lithium carbide Li<sub>2</sub>C<sub>2</sub> (Immm) by DFT (r2SCAN) → total spin moment 0.00 μB per formula unit
Co-Pt-Ni compound Co<sub>2</sub>PtNi<sub>9</sub> (P-3m1) by DFT (PBEsol) (remark: another spin order may be lower) → net moment 9.36 μB/formula unit